DFT results

HfZr in P-6m2 by r2SCAN meta-GGA -> unit cell volume 45.84 Å³, number of formula units Z 1
KGeF3 in R3c by GGA-PBEsol -> unit cell volume (hexagonal axes, 30 atoms) 558.0 Å³
Lu2ScAlO6 in R-3, rhombohedral by GGA-PBEsol -> unit cell volume (hexagonal axes, Z = 3) 335.8 Å³
Li4TaNb3O12 in R3, rhombohedral by r2SCAN meta-GGA -> unit cell volume (hexagonal axes) 633.6 Å³, number of formula units Z 3, volume per atom 10.56 Å³
MoCo3Pt4 in I4/mmm, tetragonal by GGA-PBEsol -> unit cell volume (Z = 2) 213.9 Å³, volume per atom 13.37 Å³
Mg4AuSn in I422, tetragonal by GGA-PBEsol -> unit cell volume (12 atoms) 261.9 Å³, volume per atom 21.82 Å³
K4Cu3MnF12 in P4_2/mmc, tetragonal by r2SCAN meta-GGA -> unit cell volume (40 atoms) 538.0 Å³
Zn4SSe2Te in Amm2, orthorhombic by DFT-LDA -> unit cell volume 357.7 Å³, number of atoms in the cell 16, volume per atom 22.36 Å³